Computed values

Formula	Space group	Theory	Remark	Result
cubic titanium carbide	-	DFT-r2SCAN	-	cell volume V (8 atoms) 81.35 Å³
Ni3S	Cmcm	MACE-MPA-0 (machine-learned potential)	doubtful: it relaxed to a cell whose proportions differ from the given one's by over 8%	unit cell volume 194.4 Å³; number of formula units Z 4; volume per atom 12.15 Å³